r2SCAN+SOC predicts that Li3BiS4 (space group I-42m) has a unit cell volume (16 atoms) of 358.8 Å³.
r²SCAN predicts that YMn2Al2B (space group P4/mmm) has a unit cell volume (6 atoms) of 90.18 Å³.
r²SCAN predicts that intermetallic Ca$_{2}$Pt$_{2}$Zn (space group C2/c, #15) has a unit cell volume (20 atoms) of 421.4 Å³.
PBEsol gives Ti4Co2AgIn4 (space group P2/m) a unit cell volume of 188.2 Å³, a number of atoms in the cell of 11 and a volume per atom of 17.11 Å³.
r²SCAN predicts that NbRuB$_{3}$ (niobium ruthenium boride) (space group Cmcm, #63) has a unit cell volume (Z = 4) of 188.4 Å³ and a volume per atom of 9.420 Å³.
r²SCAN gives ThIrGe$_{3}$ (thorium iridium germanide) (space group I4mm, #107) a unit cell volume of 195.5 Å³, a number of formula units Z of 2 and a volume per atom of 19.55 Å³.
r2SCAN-L predicts that Ti$_{3}$VN$_{4}$ (titanium vanadium nitride) (space group Pm$\bar{3}$m, #221) has a unit cell volume of 75.20 Å³, a number of atoms in the cell of 8 and a volume per atom of 9.400 Å³.
r²SCAN gives intermetallic Sr$_{8}$YNi (space group P$\bar{3}$m1, #164) a unit cell volume (20 atoms) of 966.2 Å³ and a volume per atom of 48.31 Å³.
r2SCAN+D3(BJ) predicts that HSe$_{2}$Ta (space group Cm, #8) has a unit cell volume of 134.7 Å³ and a number of atoms in the cell of 8.
PBE+D3(BJ) gives TiSSe (space group P-6m2) a unit cell volume of 118.0 Å³ and a number of atoms in the cell of 6.
SG4 predicts that NaZn$_{2}$AlSe$_{4}$ (sodium zinc aluminum selenide) (space group I$\bar{4}$2m, #121) has a unit cell volume of 388.0 Å³, a number of atoms in the cell of 16 and a volume per atom of 24.25 Å³.
r2SCAN+rVV10 predicts that intermetallic Mn$_{2}$Pd$_{3}$ (space group I4/mmm, #139) (remark: not the ground state) has a unit cell volume of 148.2 Å³ and a number of formula units Z of 2.